Simulation summary

Cu4Si3Sr2Zn (space group P-4m2) by r²SCAN → permittivity at 633 nm (ε1) -6.7, permittivity at 633 nm (ε2) 12